When Rh4LiGaGe2 (P4/mmm) is calculated with PET-OMat-S (machine-learned potential), the shear modulus (VRH average) is 60.60 GPa, the Young's modulus (Voigt–Reuss–Hill average) is 162.1 GPa, the C11 is 256.6 GPa, the C12 is 114.9 GPa, the C13 is 130.6 GPa and the C33 is 234.2 GPa. When the (10-10) surface of Ta36InSi17C18 (P-6m2) is calculated with r²SCAN, the surface energy σ is 2.1 J/m². We ran r²SCAN on ZrIrPdZn (I-4m2) and found that its worst-axis resistivity scaling figure of merit ρ_0 × λ is 51.8 ×10⁻¹⁶ Ω m². When TiGeO4 (I-4m2) is calculated with r²SCAN shifted to the HSE06 gap, the lowest photon energy with direct absorption coefficient α_dir ≥ 1 μm⁻¹ is 4.29 eV, the calculated energy difference ΔE (absorption onset minus band gap) is 0.26 eV, the lowest photon energy with direct absorption coefficient α_dir ≥ 10 μm⁻¹ is 4.71 eV, the direct absorption coefficient at 589 nm is 0.00 per μm and the ideal solar cell efficiency for a 0.5 μm thick absorber with direct absorption only is 0.0 %.